Computed values

According to LDA, ordered Cu5Sn0.5Ge0.5 (C2/m) has a volume of 12.1 Å³ per atom. According to r²SCAN, Ca2Rh5ZnP2 (P4/mbm) has a mean interband ε2 from 800 to 2500 nm of 33. At the r²SCAN level, MoCoRh2 (Cmcm) shows a bulk modulus of 259 GPa. According to r2SCAN+rVV10, Cs2LiAgSe2 (Ibam) has a field gradient Vzz (Cs) of 0.91 ×10²¹ V/m², a field gradient's asymmetry (Cs) of 0.81, a quadrupole coupling size (Cs) of 0.075 MHz, a highest NQR line (Cs) of 0.015 MHz, a field gradient Vzz (Li) of 0.057 ×10²¹ V/m² and a field gradient's asymmetry (Li) of 0.49. At the MGGAC level, Ta2W3N5 (Amm2) (external pressure of 10 GPa) shows a density of states within about 0.2 eV of the Fermi level of 0.365 states/eV per atom. At the r²SCAN level, Fe7CoB16 (Pm) shows a density of 6.07 g/cm³, an energy above competing phases of 59 meV/atom, a cohesive energy of 5.80 eV/atom and a states at Fermi level of 0.17 per eV per atom. At the HSE06 level, a (102)-oriented CaSiP2 surface (P41212) (outermost layer 2 Ca (out of Ca3Si), subsurface Si (out of Ca3Si) and P, from the bulk band edges) shows a surface electron affinity of 3.06 eV. According to r²SCAN, La8In (C2/m) has a colour CIELAB (L*) of 88, a colour CIELAB (a*) of -2, a colour CIELAB (b*) of 2 and a colour CIELAB (C*) of 2. At the MACE-MPA-0 (machine-learned potential) level, wurtzite ZnTe (+3% uniaxial strain parallel to [0001]) shows an energy relative to the unstrained cell of 6.085 meV/atom and a uniaxial stress, positive in tension of 2.148 GPa. According to r2SCAN+rVV10, a (310)-oriented SnP2N4 surface (Cmm2) (remark: may be polar) has a surface energy of 1.69 J/m². At the HSE06 level, Ti3PbB (Pm-3m) shows a formation energy of -0.41 eV per atom. According to r2SCAN+rVV10, MgZn2Sb2As4 (C2/m) has a formation energy of -0.16 eV per atom. According to r2SCAN+U, Li4MnSnW2O12 (P1) has a mean electron effective mass of 0.93 electron masses. According to r²SCAN, Fr2NaYbF6 (Fm-3m) has a net magnetic moment of 0.10 μB per atom. According to r2SCAN+rVV10, amorphous C95B5 at 3.021 g/cm³ (remark: a learned potential made the glass; this method failed its lab check; its conductivities tend to be low) has a Allen-Feldman thermal conductivity (100 K) of 0.459 W/(m K), a Allen-Feldman thermal conductivity (150 K) of 0.917 W/(m K), a Allen-Feldman thermal conductivity (200 K) of 1.40 W/(m K), a Allen-Feldman thermal conductivity (250 K) of 1.85 W/(m K), a Allen-Feldman thermal conductivity (400 K) of 2.84 W/(m K) and a Allen-Feldman thermal conductivity (500 K) of 3.23 W/(m K). At the r2SCAN+rVV10 shifted to the HSE06 gap level, MnS2 (P-3m1) shows a calculated onset above band gap of 0.31 eV, an onset of direct absorption at 10 per μm of 1.43 eV, a direct absorption at 589 nm of 29 per μm and an efficiency of an ideal solar cell 0.5 μm thick by direct absorption of 21.1 %. According to PBEsol, CaYCuSe3 (Cmcm) has a volume of 22.3 Å³ per atom. According to r2SCAN+rVV10, SrAl4Se7 (Pmn21) has a field gradient Vzz (Sr) of -2.74 ×10²¹ V/m², a field gradient's asymmetry (Sr) of 0.11, a quadrupole coupling size (Sr) of 20.2 MHz and a highest NQR line (Sr) of 3.37 MHz. According to r²SCAN, Y3CBi (Cmcm) has a band centre from the Fermi level (filled shells, Bi 6p) of -2.84 eV. At the r²SCAN level, BaPd2SbAs (I4/mmm) shows an elastic constant (C11) of 128 GPa, an elastic constant (C12) of 52.2 GPa, an elastic constant (C13) of 54.0 GPa, an elastic constant (C33) of 130 GPa, an elastic constant (C44) of 42.4 GPa and an elastic constant (C66) of 29.0 GPa. According to r²SCAN, a (001)-oriented Ba2AgTeO6 surface (I4/m) (outermost layer half a layer of Ba, subsurface O) has a surface energy of 1.00 J/m². At the HSE06 level, a (112)-oriented TiGeO4 surface (I-4m2) (outermost layer 2 O, subsurface TiGe, from the bulk band edges) shows a surface electron affinity of 5.21 eV. At the r²SCAN level, NbMnP (Pnma) shows a rms displacement at 298 K (Nb, a) of 0.057 Å, a rms displacement at 298 K (Nb, b) of 0.063 Å, a rms displacement at 298 K (Nb, c) of 0.058 Å, a rms displacement at 298 K (Mn, a) of 0.059 Å, a rms displacement at 298 K (Mn, b) of 0.066 Å and a rms displacement at 298 K (Mn, c) of 0.058 Å. At the LMBJ level, B2 MgO shows a mean electron effective mass of 0.37 electron masses.